First-principles data

We ran r2SCAN+rVV10 on amorphous Ga30Ge14As6Te50 (remark: a learned potential made the glass; this method failed its lab check; its conductivities tend to be low) and found that its k_AF (T = 100 K) is 0.151 W/(m K), its k_AF (T = 150 K) is 0.159 W/(m K), its k_AF (T = 200 K) is 0.163 W/(m K), its k_AF (T = 250 K) is 0.164 W/(m K), its k_AF (T = 400 K) is 0.166 W/(m K) and its k_AF (T = 500 K) is 0.167 W/(m K).
We ran r2SCAN+rVV10 on melt-quenched amorphous Zr₀.₇₆Si₀.₁₅Sr₀.₀₉Ox (remark: a learned potential made the glass; this method failed its lab check; its conductivities tend to be low) and found that its k_AF (T = 100 K) is 0.457 W/(m K), its k_AF (T = 150 K) is 0.640 W/(m K), its k_AF (T = 200 K) is 0.768 W/(m K), its k_AF (T = 250 K) is 0.858 W/(m K), its k_AF (T = 400 K) is 1.00 W/(m K) and its k_AF (T = 500 K) is 1.04 W/(m K).
We ran r2SCAN+rVV10 on melt-quenched amorphous silicon aluminum oxynitride (Si₀.₅₅Al₀.₄₅O₀.₉₂₅N₀.₅₆₇) (remark: a learned potential made the glass; this method failed its lab check; its conductivities tend to be low) and found that its k_AF (T = 100 K) is 0.499 W/(m K), its k_AF (T = 150 K) is 0.779 W/(m K), its k_AF (T = 200 K) is 0.990 W/(m K), its k_AF (T = 250 K) is 1.15 W/(m K), its k_AF (T = 400 K) is 1.42 W/(m K) and its k_AF (T = 500 K) is 1.51 W/(m K).
When melt-quenched amorphous zinc indium gallium oxide (In/(Zn+In+Ga) = 0.24, Ga/(Zn+In+Ga) = 0.13) is calculated with r2SCAN+rVV10 (remark: a learned potential made the glass; this method failed its lab check; its conductivities tend to be low), the k_AF (T = 100 K) is 0.459 W/(m K), the k_AF (T = 150 K) is 0.585 W/(m K), the k_AF (T = 200 K) is 0.668 W/(m K), the k_AF (T = 250 K) is 0.724 W/(m K), the k_AF (T = 400 K) is 0.808 W/(m K) and the k_AF (T = 500 K) is 0.833 W/(m K).
We ran r2SCAN+rVV10 on melt-quenched amorphous Al₀.₆₈Hf₀.₂₇La₀.₀₅O₁.₆₄ (remark: a learned potential made the glass; this method failed its lab check; its conductivities tend to be low) and found that its k_AF (T = 600 K) is 1.25 W/(m K).
When melt-quenched amorphous Zr-Hf-O (cation ratio Zr:Hf = 92:8) is calculated with r2SCAN+rVV10 (remark: a learned potential made the glass; this method failed its lab check; its conductivities tend to be low), the k_AF (T = 600 K) is 1.21 W/(m K).
We ran r2SCAN+rVV10 on melt-quenched amorphous Al₀.₅₃Si₀.₂₈Li₀.₁₁Sr₀.₀₈O₁.₄₉ (remark: a learned potential made the glass; this method failed its lab check; its conductivities tend to be low) and found that its k_AF (T = 100 K) is 0.458 W/(m K), its k_AF (T = 150 K) is 0.674 W/(m K), its k_AF (T = 200 K) is 0.830 W/(m K), its k_AF (T = 250 K) is 0.943 W/(m K), its k_AF (T = 400 K) is 1.13 W/(m K) and its k_AF (T = 500 K) is 1.20 W/(m K).
When melt-quenched amorphous Se₀.₅₈₆As₀.₂₅₇Pb₀.₁₁₄Ge₀.₀₄₃ is calculated with r2SCAN+rVV10 (remark: a learned potential made the glass; this method failed its lab check; its conductivities tend to be low), the k_AF (T = 100 K) is 0.138 W/(m K), the k_AF (T = 150 K) is 0.146 W/(m K), the k_AF (T = 200 K) is 0.150 W/(m K), the k_AF (T = 250 K) is 0.151 W/(m K), the k_AF (T = 400 K) is 0.153 W/(m K) and the k_AF (T = 500 K) is 0.154 W/(m K).
When amorphous Si50La30Hf20 oxide is calculated with r2SCAN+rVV10 (remark: a learned potential made the glass; this method failed its lab check; its conductivities tend to be low), the k_AF (T = 100 K) is 0.333 W/(m K), the k_AF (T = 150 K) is 0.438 W/(m K), the k_AF (T = 200 K) is 0.513 W/(m K), the k_AF (T = 250 K) is 0.566 W/(m K), the k_AF (T = 400 K) is 0.660 W/(m K) and the k_AF (T = 500 K) is 0.692 W/(m K).
We ran r2SCAN+rVV10 on melt-quenched amorphous Si₀.₇₂Ba₀.₂₈O₁.₇₂ (remark: a learned potential made the glass; this method failed its lab check; its conductivities tend to be low) and found that its k_AF (T = 100 K) is 0.335 W/(m K), its k_AF (T = 150 K) is 0.441 W/(m K), its k_AF (T = 200 K) is 0.517 W/(m K), its k_AF (T = 250 K) is 0.573 W/(m K), its k_AF (T = 400 K) is 0.677 W/(m K) and its k_AF (T = 500 K) is 0.716 W/(m K).
When amorphous Ge8S50Te42 is calculated with r2SCAN+rVV10 (remark: a learned potential made the glass; this method failed its lab check; its conductivities tend to be low), the k_AF (T = 100 K) is 0.129 W/(m K), the k_AF (T = 150 K) is 0.136 W/(m K), the k_AF (T = 200 K) is 0.138 W/(m K), the k_AF (T = 250 K) is 0.140 W/(m K), the k_AF (T = 400 K) is 0.142 W/(m K) and the k_AF (T = 500 K) is 0.142 W/(m K).
When melt-quenched amorphous Ti₀.₈₄Si₀.₀₉Nb₀.₀₇Ox is calculated with r2SCAN+rVV10 (remark: a learned potential made the glass; this method failed its lab check; its conductivities tend to be low), the k_AF (T = 100 K) is 0.510 W/(m K), the k_AF (T = 150 K) is 0.753 W/(m K), the k_AF (T = 200 K) is 0.932 W/(m K), the k_AF (T = 250 K) is 1.06 W/(m K), the k_AF (T = 400 K) is 1.28 W/(m K) and the k_AF (T = 500 K) is 1.34 W/(m K).
We ran r2SCAN+rVV10 on melt-quenched amorphous ZrGeTeOx (Zr:Ge:Te = 90:5:5) (remark: a learned potential made the glass; this method failed its lab check; its conductivities tend to be low) and found that its k_AF (T = 600 K) is 1.17 W/(m K).
When melt-quenched amorphous silicon-boron-carbon-nitrogen (18 at.% Si, 49 at.% B, 6 at.% C and 27 at.% N, 2.467 g/cc) is calculated with r2SCAN+rVV10 (remark: a learned potential made the glass; this method failed its lab check; its conductivities tend to be low), the k_AF (T = 600 K) is 1.51 W/(m K).
We ran r2SCAN+rVV10 on amorphous As45Se55 (remark: a learned potential made the glass; this method failed its lab check; its conductivities tend to be low) and found that its k_AF (T = 100 K) is 0.136 W/(m K), its k_AF (T = 150 K) is 0.146 W/(m K), its k_AF (T = 200 K) is 0.150 W/(m K), its k_AF (T = 250 K) is 0.152 W/(m K), its k_AF (T = 400 K) is 0.155 W/(m K) and its k_AF (T = 500 K) is 0.155 W/(m K).
When melt-quenched amorphous Zr₀.₅₁Ta₀.₃₄Al₀.₁₅O₂.₁ is calculated with r2SCAN+rVV10 (remark: a learned potential made the glass; this method failed its lab check; its conductivities tend to be low), the k_AF (T = 600 K) is 1.03 W/(m K).
We ran r2SCAN+rVV10 on melt-quenched amorphous Bi₀.₃₉Al₀.₂₁W₀.₁Te₀.₃O₁.₈ (remark: a learned potential made the glass; this method failed its lab check; its conductivities tend to be low) and found that its k_AF (T = 600 K) is 0.539 W/(m K).
We ran r2SCAN+rVV10 on melt-quenched amorphous Te₀.₈₉Sb₀.₁₁ (remark: a learned potential made the glass; this method failed its lab check; its conductivities tend to be low) and found that its k_AF (T = 100 K) is 0.151 W/(m K), its k_AF (T = 150 K) is 0.156 W/(m K), its k_AF (T = 200 K) is 0.158 W/(m K), its k_AF (T = 250 K) is 0.159 W/(m K), its k_AF (T = 400 K) is 0.160 W/(m K) and its k_AF (T = 500 K) is 0.160 W/(m K).
We ran r2SCAN+rVV10 on melt-quenched amorphous La₀.₆₉Zr₀.₃₁O₁.₆₆ (remark: a learned potential made the glass; this method failed its lab check; its conductivities tend to be low) and found that its k_AF (T = 600 K) is 0.837 W/(m K).
When melt-quenched amorphous silicon-carbon (28 at.% Si and 72 at.% C, 2.176 g/cc) is calculated with r2SCAN+rVV10 (remark: a learned potential made the glass; this method failed its lab check; its conductivities tend to be low), the k_AF (T = 100 K) is 0.401 W/(m K), the k_AF (T = 150 K) is 0.626 W/(m K), the k_AF (T = 200 K) is 0.796 W/(m K), the k_AF (T = 250 K) is 0.921 W/(m K), the k_AF (T = 400 K) is 1.14 W/(m K) and the k_AF (T = 500 K) is 1.21 W/(m K).
When melt-quenched amorphous Si₀.₈₂Zn₀.₁₈Ox is calculated with r2SCAN+rVV10 (remark: a learned potential made the glass; this method failed its lab check; its conductivities tend to be low), the k_AF (T = 600 K) is 1.02 W/(m K).
When amorphous Ge34Ga20Te30Se16 is calculated with r2SCAN+rVV10 (remark: a learned potential made the glass; this method failed its lab check; its conductivities tend to be low), the k_AF (T = 600 K) is 0.190 W/(m K).
When amorphous Al76Mg24 oxide is calculated with r2SCAN+rVV10 (remark: a learned potential made the glass; this method failed its lab check; its conductivities tend to be low), the k_AF (T = 600 K) is 1.82 W/(m K).
When melt-quenched amorphous Ta₀.₅La₀.₃Nb₀.₁₁Ti₀.₀₉O₂.₁₅ is calculated with r2SCAN+rVV10 (remark: a learned potential made the glass; this method failed its lab check; its conductivities tend to be low), the k_AF (T = 100 K) is 0.363 W/(m K), the k_AF (T = 150 K) is 0.487 W/(m K), the k_AF (T = 200 K) is 0.577 W/(m K), the k_AF (T = 250 K) is 0.642 W/(m K), the k_AF (T = 400 K) is 0.750 W/(m K) and the k_AF (T = 500 K) is 0.785 W/(m K).